Simulation summary

crystal, space group, case, method, result
intermetallic TmAu2, "I4/mmm, #139", -, r²SCAN, shear modulus 46.0 GPa; Young's modulus 122 GPa; Poisson ratio 0.33; density 15.6 g/cm³; hydrostatic bulk modulus 117 GPa; universal anisotropy index 0.85
Ce2(SeO3)3, "Pnma, #62", -, r²SCAN+U, other spins edge below the valence band top 1.79 eV; other spins edge above the conduction band bottom 0.35 eV
Cs3P6N11, "P4132, #213", T = 600 K, r²SCAN, median free path (heat carriers) 4.4 nm; median speed (heat carriers) 2.3 km/s; median lifetime (heat carriers) 5.8 ps
Tl(0001) on SrHfO3(001), -, -, r²SCAN+rVV10 with HSE06 band edges, electron barrier 2.16 eV
GaGeBi, I4mm, -, r²SCAN+rVV10, energy of formation 0.28 eV/atom
AgAsS2, Pnma, -, HSE06+D3, energy of formation -0.11 eV/atom
"SrSi contact on Si(001), with Al segregated at the interface", -, -, r²SCAN, interface energy 0.46 J/m²
spinel ZnSc2S4, -, "(1 1 0) surface plane, top layer half a layer of ScS2, then ZnScS2", r²SCAN, filled surface states above valence top 0.21 eV; tensile surface stress averaged over directions -0.2 N/m